Eliashberg theory (on r²SCAN's linear response, with PBEsol's spin-orbit correction) predicts that C4Hf3Zr (Pm-3m) has a Sommerfeld coefficient γ in r2SCAN, with any correction for spin-orbit coupling of 2.41 mJ/(mol K²), a superconducting temperature by anisotropic Eliashberg theory in r2SCAN, with any correction for spin-orbit coupling of 0.0 K, an electron-phonon coupling λ of 0.18, a superconducting temperature by isotropic Eliashberg theory in r2SCAN, with any correction for spin-orbit coupling of 0.0 K, a product of λ and the phonons' mean square energy in r2SCAN, with any correction for spin-orbit coupling of 466 meV² and a logarithmic mean energy of the phonons that couple of 39.5 meV.
r²SCAN with the coupling to phonons gives AgCu2H3Pd4 (I4mm) a Sommerfeld coefficient γ in r2SCAN, with any correction for spin-orbit coupling of 7.96 mJ/(mol K²).
r²SCAN with the coupling to phonons gives Ge2LaNi5 (Immm) a Sommerfeld coefficient γ in r2SCAN, with any correction for spin-orbit coupling of 14.06 mJ/(mol K²).
r²SCAN with the coupling to phonons predicts that C2GaTi3 MAX phase has a Sommerfeld coefficient γ in r2SCAN, with any correction for spin-orbit coupling of 4.82 mJ/(mol K²).